First-principles data

Task: estimate the r2SCAN+U result for Cu3MnO4 (space group Cc).
Answer: net magnetic moment μ 0.00 μB/atom

Task: estimate the DFT (r2SCAN) result for La3ScO6 (space group Ia-3).
Answer: net magnetic moment μ 0.00 μB/atom

Task: estimate the DFT (r2SCAN) result for W2Pd9Cu (space group P4/mmm).
Answer: net magnetic moment μ 0.00 μB/atom

Q: What does DFT (r2SCAN) give for RbZnIn2P3 (space group P42/mmc)?
A: The net magnetic moment μ is 0.00 μB/atom.